Computed values

formula; symmetry; case; theory; remark; defect formation energy at mid-gap [eV]
2H-WSe2; -; Na interstitial, at the allowed chemical potentials that minimize its formation energy; r2SCAN+rVV10 with HSE06 band edges; -; 1.37
PdCuSbS3; P212121, orthorhombic; S interstitial, at the allowed chemical potentials that minimize its formation energy; r2SCAN with HSE06 band edges; further charges may be stable; 1.66
Al2InAs3; Cc, monoclinic; As-on-Al antisite defect, lattice site 4a (0.0 0.42 1), growth environment most favourable for its incorporation; r2SCAN+rVV10 with HSE06 band edges; -; 1.67
olivine-type Ca2SiSe4; -; Ca vacancy, 4c site (0.23, 0.25, 0.48), most favorable growth conditions for this defect; r2SCAN+rVV10 with HSE06 band edges; -; 0.76
Bi10O24Se3; C2, monoclinic; Li interstitial, atomic chemical potentials pinned by the products of host decomposition; r2SCAN with HSE06 band edges; further charges may be stable; 1.06
InAsS3; Pnma, orthorhombic; Ge-on-As substitution, at the allowed chemical potentials that minimize its formation energy; r2SCAN+rVV10 with HSE06 band edges; further charges may be stable; 0.84
Zr7Sr2O16; R-3, rhombohedral; Cl-on-O substitution, 18f site at (0.01, 0.28, 0.96), most favorable growth conditions for the defect; r2SCAN with HSE06 band edges; -; 1.02
MgGa2SiAs4; I-42m; Al on Si's site, in the growth that favours it most; r2SCAN with HSE06 band edges; -; 0.39
monoclinic Ga2CaO4; -; Si-on-Ga substitution, 4e position (0.29, 0.61, 0.62), grown under conditions most conducive to this defect; r2SCAN with HSE06 band edges; -; -0.78
Sr3Te2S; I4/mmm, tetragonal; Sr vacancy, lattice site 2a (0 0 0), growth environment most favourable for its incorporation; r2SCAN+rVV10 with HSE06 band edges; -; 0.71
chalcopyrite BeSnAs2; I-42d; interstitial H, in the growth that favours it most; r2SCAN with HSE06 band edges; -; 1.98
Cd7HgTe8; F-43m, cubic; H interstitial, at the allowed chemical potentials that minimize its formation energy; r2SCAN+rVV10 with HSE06 band edges; -; 1.71